DFT results

Al3Co2CuZr3 (space group P-62m, #189) | r2SCAN + spin-orbit coupling | mL(Co) with spins along the c direction 0.041 μB | orbital moment of Co for a-axis magnetisation 0.049 μB
bcc Nb(100)/stannite Ag2ZnSnS4(001) | r2SCAN+rVV10 (remark: this method failed a lab check: work of separation) | W_sep 3.63 J/m2
anatase O2Ti (space group I4_1/amd, #141), Al–vacancy defect pair (Al_{Ti}–V_{O}) | HSE06 hybrid DFT | binding energy (energy cost of separating the pair) for EF = Ev + Eg/2 0.44 eV | binding energy (energy cost of separating the pair) for n-type limit, EF = Ec 0.44 eV | binding energy (energy cost of separating the pair) for neutral defects 3.34 eV
rock-salt ErS | r2SCAN meta-GGA | nearest-neighbour bond length d(Er–S) 2.72 angstrom
Cu4Si6Zr3 (space group I4/mmm, #139) | r2SCAN meta-GGA | ε2 at 3 eV excluding the intraband (Drude) term 16 | ε2 at 5 eV excluding the intraband (Drude) term 11
Au4BiSn3Sr2 (space group P-4m2, #115) | r2SCAN meta-GGA | ΔEf -0.56 eV per atom
Hg2Li (space group P6_222, #180) | r2SCAN meta-GGA | incompressibility 35 GPa
SnGe2Se2S (space group Cmc21) | r2SCAN+rVV10 shifted to the HSE06 gap | index of refraction along a at a wavelength of 589 nm 3.13 | refractive index along the b axis at 589 nm 3.16 | c-axis refractive index at 589 nm 3.84